First-principles data

## AlB2-type B₂Nb
PBEsol results
unit cell volume (3 atoms): 27.28 Å³